{"compound": "a-Hf32.8Lu6.7O30.3N30.3", "method": "r²SCAN+rVV10", "remark": "a learned potential made the glass", "optical dielectric constant": 5.99, "static dielectric constant κ": 28.0}
{"compound": "a-La29.2Al7.9Zr2.4O60.5", "method": "r²SCAN+rVV10", "remark": "a learned potential made the glass", "Cahill-Pohl minimum thermal conductivity at 300 K [W/(m·K)]": 0.77, "Cahill–Pohl κ_min(T → ∞) [W/(m·K)]": 0.84, "longitudinal sound speed c_L [km/s]": 4.72, "transverse acoustic velocity [km/s]": 2.33}
{"compound": "La2SF4", "space_group": "P4_2/mnm, #136", "method": "r²SCAN", "C11 [GPa]": 121, "C12 [GPa]": 93.4, "C13 [GPa]": 74.4, "C33 [GPa]": 195, "C44 [GPa]": 54.4, "C66 [GPa]": 43.5}
{"compound": "CsNpP2O8", "space_group": "P-3, #147", "method": "r²SCAN", "effective mass of electrons in the (001) plane [m_0]": 14}
{"compound": "Ag7NbS6 (silver niobium sulfide)", "space_group": "P1, #1", "method": "r²SCAN shifted to the HSE06 gap", "n(0)": 2.84, "optical dielectric constant": 8.07, "n at 589 nm": 3.41, "long-wavelength birefringence": 0.139, "Δn at 589 nm": 0.272, "E_onset (direct absorption, α = 1/μm) [eV]": 1.66}
{"compound": "CsCl-type InPd(110) surface", "method": "GGA-PBEsol", "γ_surf [J/m²]": 0.95}
{"compound": "BaCaAu4Bi2 intermetallic", "space_group": "R-3m, #166", "method": "r²SCAN+rVV10", "EFG asymmetry (Bi)": 0.00, "magnitude of e²qQ/h at the Bi site [MHz]": 184, "highest-frequency Bi NQR line [MHz]": 30.6}
{"compound": "ScNi4Zn8 intermetallic", "space_group": "I4/mmm, #139", "method": "r²SCAN", "interband ε_2 at 0.5 eV": 70, "interband ε_2 at 0.75 eV": 38, "interband ε_2 at 1 eV": 24, "interband ε_2 at 1.25 eV": 17, "interband ε_2 at 1.5 eV": 14, "interband ε_2 at 2 eV": 18}
{"compound": "MgZnF4 (magnesium zinc fluoride)", "space_group": "Cmmm, #65", "system": "temperature: 300, mass of: Zn, mass: 24.3", "method": "Boltzmann equation in r²SCAN, with Zn's mass set to 24.3", "κ_l,avg (300 K, BTE, r2SCAN, mass of one element modified) [W/(m·K)]": 14.25, "maximum directional κ_L at 300 K from the r2SCAN phonon Boltzmann transport equation with one element's mass modified [W/(m·K)]": 18.96, "κ_lat along the lowest-conductivity axis (T = 300 K, BTE, r²SCAN, mass of one atomic species changed) [W/(m·K)]": 11.63, "ratio of maximum to minimum directional lattice thermal conductivity at 300 K from the Boltzmann transport equation with r2SCAN and an altered atomic mass for one element": 1.63, "orientationally averaged lattice thermal conductivity κ_l at 300 K with monoisotopic elements and mass substitution on one species (Peierls–Boltzmann equation, r2SCAN) [W/(m·K)]": 14.37, "mean relative phonon linewidth at 300 K (BTE, r2SCAN, one element's mass changed) [%]": 1.90}
{"compound": "MgMnGa2O6 (magnesium manganese gallium oxide)", "space_group": "R3, #146", "method": "HSE", "calculated direct band gap [eV]": 4.20}
{"compound": "Ba2GeS4", "space_group": "Pnma", "system": "electrons", "method": "HSE06 + spin-orbit coupling", "maximum S²σ/τ at 300 K [×10¹⁰ W/(m K² s)]": 6.3, "maximum S²σ/τ at 600 K [×10¹⁰ W/(m K² s)]": 16, "maximum S²σ/τ at 900 K [×10¹⁰ W/(m K² s)]": 25}
{"compound": "V4Mo3Sn intermetallic", "space_group": "P4/mmm, #123", "method": "r²SCAN", "free-carrier plasma energy without interband screening [eV]": 3.06, "unscreened plasma energy (minimum over polarisation directions) [eV]": 2.75, "lowest plasmon energy [eV]": 17.93, "percentage of solar radiation absorbed by an opaque slab [%]": 38, "VLT (10 nm film) [%]": 15, "spectral width of the hyperbolic regime [eV]": 0.00}
{"compound": "Y2Ir3Al intermetallic", "space_group": "R-3m, #166", "method": "the Boltzmann equation for a metal (on r²SCAN's electron-phonon coupling, with PBEsol's spin-orbit correction)", "electron MFP at 300 K [nm]": 4.5, "intrinsic (phonon-limited) resistivity ρ at 300 K [μΩ·cm]": 43.25, "Drude relaxation time at 300 K (r2SCAN, with any spin-orbit correction) [fs]": 10.5, "resistivity anisotropy ρ_max/ρ_min (r2SCAN, with any spin-orbit correction)": 3.10, "electrical resistivity due to phonon scattering at 300 K in the direction of highest conductivity (r²SCAN plus any spin-orbit coupling correction) [μΩ·cm]": 23.72}
{"compound": "AgSeBr4", "space_group": "C2/c, #15", "method": "r²SCAN+rVV10", "V_zz at the Ag nucleus [×10²¹ V/m²]": 3.51, "EFG asymmetry (Ag)": 0.40, "V_zz at the Se nucleus [×10²¹ V/m²]": -57.5, "EFG asymmetry (Se)": 0.01}
{"compound": "FrLiPbO3 (francium lithium lead oxide)", "space_group": "P2_1/m, #11", "method": "r²SCAN", "average volume per atom [Å³ per atom]": 17.6}
{"compound": "CuAsTe", "space_group": "C2/m, #12", "method": "r²SCAN", "real dielectric function ε_1(633 nm)": 3.2, "ε″(633 nm)": 14}
{"compound": "VMo2", "space_group": "P-3m1", "method": "r²SCAN", "formation enthalpy [eV/atom]": -0.12}
{"compound": "AlB2-type chromium diboride", "space_group": "P6/mmm, #191", "experiment": "Debye temperature 690 K (calorimetric, low temperature, acoustic modes only convention, low-temperature heat capacity)", "method": "r²SCAN+D4", "longitudinal acoustic velocity (v_L) [km/s]": 9.83, "transverse elastic wave velocity [km/s]": 6.25, "θ_D [K]": 1024}
{"compound": "CrPrTeO6", "space_group": "P-31c, #163", "system": "temperature: 300 K", "method": "r²SCAN+U", "size of cubic forces relative to harmonic forces in per cent for classical thermal motion": 13, "100 × τ_4ph⁻¹/τ_total⁻¹ for heat-carrying modes": 4, "off-diagonal contribution to lattice thermal conductivity in percent": 4}
{"compound": "L12 YPd3", "space_group": "Pm-3m", "method": "r²SCAN", "average net Bader charge per Y atom [e]": 1.74, "average net Bader charge per Pd atom [e]": -0.58}
{"compound": "MnCo4Al3", "space_group": "Pmmm", "system": "j: 0.6, double counting: fixed, bands: r2scan, kelvin: 600", "method": "r²SCAN+DMFT at 600 K with J = 0.6 eV and a fixed double counting, paramagnetic", "E_g (DMFT, paramagnetic) [eV]": 0.0, "maximum persistent local magnetic moment along one axis in the paramagnetic state (DMFT) [Bohr magnetons]": 2.96, "maximum instantaneous local moment along a single axis (DMFT) [Bohr magnetons]": 3.243}
{"compound": "HgPb2O2I2", "space_group": "C2/m, #12", "method": "r²SCAN+rVV10", "electron effective mass [m_0]": 0.48}
{"compound": "hafnium silicate", "space_group": "I4_1/amd, #141", "system": "missing Si atom neighboring interstitial H", "method": "HSE", "remark": "v_Si(-4) may not be converged; v_Si can rearrange into a lower defect", "binding energy of the complex for (v_Si–H_i)³⁻ from v_Si⁴⁻ + H_i⁺ (energy released on pairing) [eV]": 3.83}
{"compound": "C4H6BF4LiO2", "space_group": "P2_12_12_1, #19", "method": "r²SCAN+rVV10", "C11 [GPa]": 27.0, "C12 [GPa]": 4.0, "C13 [GPa]": 7.2, "C22 [GPa]": 17.6, "C23 [GPa]": 6.5, "C33 [GPa]": 22.9}